Computed values

CrO(SeO4) [P-1] was studied in r2SCAN, where its total spin moment equals 0.00 μB per formula unit. Within r2SCAN, tetragonal Pt3Ni [I4/mmm, tetragonal] is found to have a total spin moment of 2.00 μB per formula unit. Within r2SCAN, LuMn2Ge2 [I4/mmm] is found to have a total spin moment of 0.00 μB per formula unit. Within r2SCAN, RbTlCa6Nb16O32 [P2] is found to have a total spin moment of 0.00 μB per formula unit. Within r2SCAN, tetragonal PuGa5 [I4/mmm, tetragonal] is found to have a total spin moment of 0.00 μB per formula unit. tetragonal ThCo2B2 [I4/mmm, tetragonal] was studied in r2SCAN, where its total spin moment equals 0.00 μB per formula unit. Within PBEsol+SOC, monoclinic Na2ScMnSe4 [P2/m, monoclinic] is found to have a total spin moment of 4.00 μB per formula unit. cubic Ba3BiCl3 [Pm-3m, cubic] was studied in r2SCAN+rVV10, where its total spin moment equals 0.00 μB per formula unit. CaSn2 [R-3m] was studied in r2SCAN+rVV10, where its total spin moment equals 0.00 μB per formula unit. Within r2SCAN, BaPoTeO6 [P-6c2] is found to have a total spin moment of 0.00 μB per formula unit. Within r2SCAN+U+rVV10, orthorhombic Rb2LiMnCl5 [Cmc21, orthorhombic] is found to have a total spin moment of 0.00 μB per formula unit. Zr5TaFe4 [P4/mmm] was studied in r2SCAN, where its total spin moment equals 0.00 μB per formula unit.